## orthorhombic CaCl2 (Pnnm, orthorhombic)
DD-r2SCANH results
offset of the lowest direct gap above the band gap computed with DD-r²SCANH: 0.00 eV

## barium strontium indium oxide (Ba2SrIn2O6) (I4/mmm, tetragonal)
DD-r2SCANH with spin-orbit coupling results
offset of the lowest direct gap above the band gap computed with DD-r²SCANH: 0.81 eV

## cesium rubidium chloride (CsRb3Cl4) (Im-3m, cubic)
DD-r2SCANH with spin-orbit coupling results
offset of the lowest direct gap above the band gap computed with DD-r²SCANH: 0.00 eV

## RbTaB6O12 (R-3c)
DD-r2SCANH with spin-orbit coupling results
offset of the lowest direct gap above the band gap computed with DD-r²SCANH: 0.00 eV

## LuO6SbSr2 (I4/m, tetragonal)
DD-r2SCANH with spin-orbit coupling results
offset of the lowest direct gap above the band gap computed with DD-r²SCANH: 0.06 eV

## OPYZn (R-3m, rhombohedral)
DD-r2SCANH with spin-orbit coupling results
offset of the lowest direct gap above the band gap computed with DD-r²SCANH: 0.06 eV

## Cs2CaTe2 (Ibam)
DD-r2SCANH with spin-orbit coupling results
offset of the lowest direct gap above the band gap computed with DD-r²SCANH: 0.28 eV

## AsBaIO2 (Ama2, orthorhombic)
DD-r2SCANH with spin-orbit coupling results
offset of the lowest direct gap above the band gap computed with DD-r²SCANH: 0.22 eV